DFT results

With HSE06, we obtain for ordered GaP0.5As0.25Sb0.25 (P3m1) (fixed Al4P2AsSb cell) a calculated minimum direct band gap of 0.265 eV.

Calculations on Li2Tl2STe3 (C2) (-1% biaxial strain in the (001) plane) with GW (G0W0@r²SCAN) yield a calculated energy gap of 1.54 eV.